DFT results

| formula | symmetry | theory | remark | result |
|---|---|---|---|---|
| Ag<sub>3</sub>Sn | I4/mmm | DFT (r2SCAN) | - | cell volume (Z = 2) 151.0 Å³ |
| CuAsTe | P2<sub>1</sub>/m | rev-vdW-DF2 | - | conventional cell volume (Z = 4) 270.5 Å³ |
| delta-tungsten mononitride | P-6m2 | DFT (r2SCAN) | - | unit cell volume 20.36 Å³; number of atoms in the cell 2; volume per atom 10.18 Å³ |
| TaPtS<sub>4</sub> | P2/m | PBE+D3(BJ) | - | unit-cell volume (Z = 1) 114.8 Å³ |
| Se<sub>3</sub>S | Im-3m | MACE-MPA-0 (machine-learned potential) | - | volume of the unit cell (Z = 2) 176.3 Å³ |
| Ni<sub>3</sub>Al<sub>2</sub>Ge<sub>2</sub> | R-3m | DFT (PBEsol) | - | cell volume V (hexagonal axes, 21 atoms) 276.6 Å³; volume per atom 13.17 Å³ |
| HfNbTi2Si4 | Pmmm | DFT (PBE) | - | conventional cell volume (8 atoms) 126.1 Å³ |
| α-TiPd | - | hybrid DFT (HSE06) | - | unit-cell volume 61.42 Å³; number of atoms in the cell 4 |
| SnSrNb2O6 | P4/mmm | DFT (r2SCAN) | - | unit-cell volume (10 atoms) 132.0 Å³ |
| alpha′-Ag<sub>3</sub>In | Pm-3m | MACE-MPA-0 (machine-learned potential) | - | unit cell volume (Z = 1) 75.97 Å³ |
| TaSCl | R3m | rev-vdW-DF2 | - | unit-cell volume (hexagonal axes) 735.8 Å³; number of atoms in the cell 36 |
| Zn<sub>5</sub>SSe<sub>3</sub>Te | R3m | DFT (PBEsol) | - | cell volume V (hexagonal axes) 560.8 Å³; number of atoms in the cell 30; volume per atom 18.69 Å³ |
| Ta3Ti3N4 | P4mm | DFT (PBEsol) | - | volume of the unit cell 115.7 Å³; number of formula units Z 1; volume per atom 11.57 Å³ |
| HfPd3Al2 | P-3m1 | SevenNet-0 (machine-learned potential) | - | volume of the conventional unit cell 192.3 Å³; number of atoms in the cell 12 |
| ruthenium diselenide (RuSe<sub>2</sub>) | P4<sub>2</sub>/mnm | CHGNet 0.3.0 (machine-learned potential) | - | volume of the unit cell 123.6 Å³; number of formula units Z 2 |
| SrGa<sub>3</sub>Ge | I4mm | DFT (PBEsol) | - | cell volume 211.0 Å³; number of atoms in the cell 10 |
| CaAu3Ga2 | Cmmm | DFT (PBEsol) | - | cell volume 228.1 Å³; number of atoms in the cell 12 |
| Ti<sub>5</sub>VC<sub>5</sub> | C2/m | DFT (PBEsol) | - | unit cell volume 231.0 Å³; number of formula units Z 2 |
| ordered GeSe<sub>0.25</sub>Te<sub>0.75</sub> | Cmmm | DFT-LDA | - | cell volume (16 atoms) 383.0 Å³; volume per atom 23.94 Å³ |
| YPO2S | P3m1 | r2SCAN+rVV10 | - | cell volume 78.58 Å³; number of atoms in the cell 5 |
| CdMn<sub>2</sub>O<sub>3</sub> | Cmc2<sub>1</sub> | r2SCAN+U | - | unit-cell volume 342.5 Å³; number of formula units Z 4 |
| antiperovskite Mn<sub>3</sub>PtN | - | rVV10 | not the ground state | volume of the conventional unit cell 62.36 Å³; number of formula units Z 1; volume per atom 12.47 Å³ |
| NaCl-type lanthanum monoantimonide | - | PBE+D3(BJ) | - | cell volume (Z = 4) 269.7 Å³ |
| Sr<sub>5</sub>YO<sub>6</sub> | C2/m | DFT (r2SCAN) | - | cell volume 394.1 Å³; number of formula units Z 2 |